Calculated properties

revPBE+D3 predicts that zero-dimensional perovskite Cs$_{4}$PbBr$_{6}$ (R$\bar{3}$c, no. 167) has a volume of the unit cell (hexagonal axes) of 2925 Å³ and a number of formula units Z of 6.
r²SCAN predicts that Sr$_{2}$(SeO$_{4}$)F$_{2}$ (C2/c, no. 15) has a volume of the unit cell of 522.4 Å³, a number of formula units Z of 4 and a volume per atom of 14.51 Å³.
GGA-PBEsol gives Ca4SnP (P4/mmm) a volume of the unit cell of 180.0 Å³ and a number of formula units Z of 1.
r²SCAN gives ferruccite (NaBF$_{4}$) (Cmcm, no. 63) a volume of the unit cell (24 atoms) of 278.9 Å³.
GGA-PBEsol predicts that HfTiNi2Ge4 (P4mm) has a volume of the unit cell of 118.7 Å³ and a number of formula units Z of 1.
r²SCAN+U predicts that ScVF$_{6}$ (Imma, no. 74) has a volume of the unit cell (Z = 4) of 600.6 Å³.
r²SCAN predicts that YZr5In6 (Immm) has a volume of the unit cell (24 atoms) of 541.9 Å³.
r²SCAN gives Nb4Au (Fmmm) a volume of the unit cell of 355.1 Å³, a number of atoms in the cell of 20 and a volume per atom of 17.76 Å³.